First-principles data

r²SCAN+D3(BJ)-ATM predicts that rhombohedral Na₂LiInCl₆ (#146) has a static dielectric constant of 6.

r²SCAN and r²SCAN+rVV10 gives monoclinic YInS₃ (#11) a static dielectric constant of 15.

Experimentally, unstrained LaLuO3 (perovskite, Pnma) has a static permittivity of 22 (single crystal). PBEsol predicts that perovskite LaLuO₃ ((001) plane strained biaxially by -1%) has a static dielectric constant of 35.

Experimentally, Ba2V2O7 (P-1) has a static permittivity of 7 (ceramic, microwave frequency, sintered at 950 C). PBEsol predicts that monoclinic Ba₂V₂O₇ (#12) has a static dielectric constant of 10.

r²SCAN and HSE06 predicts that triclinic Na₂Cu₂Si₄O₁₁ (#2) has a static dielectric constant of 5.

r2SCAN predicts that orthorhombic Na₂CuAs (#63) has a static dielectric constant of 15.

PBEsol predicts that Mg2SeTe (I-42d) (+2.4% biaxial strain in the (001) plane) has a static dielectric constant of 8.

r2SCAN gives hexagonal Sr₃InN₃ (#176) a static dielectric constant of 16.

r2SCAN gives monoclinic DyWO₄Cl (#12) a static dielectric constant of 8.

r²SCAN and r²SCAN+rVV10 predicts that Cd4TeSeS2 (I-42m) has a static dielectric constant of 10.

r²SCAN+D4 gives BaCdCO3F2 (P63/m) a static dielectric constant of 15.

r²SCAN+D4 predicts that tetragonal LaLuCu₂O₂Se₂ (#99) has a static dielectric constant of 20.

r2SCAN predicts that orthorhombic AgMgF₃ (#62) has a static dielectric constant of 8.

r²SCAN and r²SCAN+rVV10 predicts that monoclinic K₂MoO₂S₂ (#15) has a static dielectric constant of 6.

r²SCAN and r²SCAN+rVV10 gives SiS2 (P21/c) a static dielectric constant of 6.

r²SCAN+D4 gives orthorhombic PNO (#24) (+1.6% [100] uniaxial strain, lateral dimensions fixed) a static dielectric constant of 6.

PBEsol predicts that orthorhombic ordered Mg₀.₅Zn₀.₅S₀.₇₅Te₀.₂₅ (#38) (pressure: 4 GPa) (remark: doubtful) has a static dielectric constant of 8.

PBEsol gives α-CsReO₄ a static dielectric constant of 7.

PBEsol gives Li2PbF6 (P-31m) a static dielectric constant of 8.

PBEsol gives orthorhombic LuTaN₂O (#46) (lattice fixed to that of LaTaN₂O) a static dielectric constant of 134.

r2SCAN gives Ca10V3O12(PO4)3F2 (P-6) a static dielectric constant of 10.

r²SCAN and r²SCAN+rVV10 predicts that monoclinic CsC₄O₃SF₉ (#4) has a static dielectric constant of 3.

In the lab, unstrained LaGaO3 (perovskite, Pnma) shows a static permittivity of 25 (298 K). PBEsol predicts that orthorhombic LaGaO3 (Pnma) (+1.5% biaxial strain in the (001) plane, other dimensions held) has a static dielectric constant of 30.

PBEsol predicts that tetragonal ordered LiAl₀.₅Ga₀.₅Te₂ (#82) has a static dielectric constant of 9.

r²SCAN+rVV10 predicts that monoclinic Cu₂HgSiTe₃S (#8) has a static dielectric constant of 16.

r2SCAN gives MgCd3S3Se (P3m1) (-2.4% biaxial strain in the (0001) plane) a static dielectric constant of 8.

r²SCAN+U, with PBEsol+U's ε∞ predicts that orthorhombic Sr₄CrV₃O₁₂ (#65) has a static dielectric constant of 65.

r²SCAN and r²SCAN+rVV10 gives CaCd2Sb2 (P-3m1) a static dielectric constant of 22.

r2SCAN gives trigonal BiInTeO₆ (#163) a static dielectric constant of 25.

r2SCAN predicts that orthorhombic SrCeO₃ (#62) has a static dielectric constant of 27.

r2SCAN predicts that hexagonal Ca₄OCl₆ (#186) has a static dielectric constant of 10.

r2SCAN predicts that C-type Lu₂Si₂O₇ (pressure: 4 GPa) has a static dielectric constant of 8.